Calculated properties

According to r²SCAN, D03 YMg₃ [#225] has a phonon-limited resistivity at room temperature along the most conductive direction (r2SCAN) of 13.65 μΩ-cm, a ratio of the largest to the smallest principal resistivity calculated with r2SCAN of 1, a phonon-limited resistivity at 77 K from the Ziman formula (r2SCAN) of 2.29 μΩ-cm, a r2SCAN phonon-limited TCR at room temperature of 0.36 % per K, a Drude relaxation time at room temperature (r2SCAN) of 16.3 fs and a Drude plasma frequency calculated with r2SCAN of 4.69 eV.